compound & theory & remark & ideal work of separation [J/m²] \\
\hline
LaBi(100) grown on BaCl2(100) & r2SCAN+rVV10 & this method failed a lab check: work of separation & 0.813 \\